{"formula": "Br₇Nb₃S", "sg": "P3m1, #156", "case": "Se substitutional on Br (Se_Br), 3d position, fractional coordinates 0.83, 0.17, 0.73", "xc": "r2SCAN+rVV10 with HSE06 band edges", "transition level above valence band (+1/0) [eV]": 0.11, "transition level below conduction band (+1/0) [eV]": 1.49, "transition level above valence band (0/-1) [eV]": 0.97, "transition level below conduction band (0/-1) [eV]": 0.64}
{"formula": "Se₄Te₂W₃", "sg": "P-6m2, #187", "case": "Se on the Te site (Se_Te), at the allowed chemical potentials that minimize its formation energy", "xc": "r2SCAN+rVV10 with HSE06 band edges", "remark": "Its formation energy is below zero at every Fermi level, so either the crystal takes up this defect in bulk, or a competing phase that would limit it isn't listed", "formation energy with Fermi level in mid gap [eV]": -0.24}
{"formula": "Fd-3m Ge(100) on I-42d MgGeP2(001)", "xc": "r2SCAN+rVV10 with HSE06 band edges", "remark": "this method missed its lab check", "valence offset (film less substrate) [eV]": 1.16, "conduction offset (film less substrate) [eV]": -0.25}
{"formula": "Y2ZnInAl", "sg": "P21/m", "xc": "DFT-r2SCAN", "shear modulus [GPa]": 35.1, "Young's modulus [GPa]": 89.6, "Poisson ratio": 0.27, "density [g/cm³]": 5.43, "hydrostatic bulk modulus [GPa]": 66.1, "universal anisotropy index": 0.86}
{"formula": "hexagonal germanium selenide", "xc": "r2SCAN+SOC", "remark": "The undoped crystal's own electrons and holes change the coefficient by 10 μV/K or more up to 10¹⁹ per cm³ at 300 K, up to 10²⁰ at 600 K and up to 10²⁰ at 900 K, and the second set's often at heavier doping and lower temperature too. Those values, of which some even have their sign reversed, hang on the gap, and on giving electrons and holes the same relaxation time. r2SCAN usually makes a gap too narrow. HSE06 gives these bands a gap of 0.21 eV", "undoped carriers of each sign (300 K) [per cm³]": 4e+18, "undoped carriers of each sign (600 K) [per cm³]": 2.4e+19, "undoped carriers of each sign (900 K) [per cm³]": 5.5e+19}
{"formula": "Au₂Nb₅", "sg": "I4/mmm, #139", "xc": "DFT-r2SCAN", "unscreened plasma energy of free electrons [eV]": 4.97, "least unscreened plasma energy over polarisations [eV]": 3.34, "lowest plasmon [eV]": 11.64, "sunlight absorbed by an opaque piece [%]": 38, "daylight through a 10 nm film [%]": 18, "width of hyperbolic range [eV]": 0.00}
{"formula": "wurtzite silicon carbide", "case": "applied [11-20]–[1-100] shear of +1.2%", "xc": "DFT-HSE06", "calculated smallest direct gap [eV]": 5.069, "expt.": "unstrained SiC (3C, F-43m): smallest direct gap 6.0 eV (298 K)"}
{"formula": "Ag2TlBiCl6", "sg": "R3", "xc": "r2SCAN+SOC", "volume [Å³/atom]": 28.3}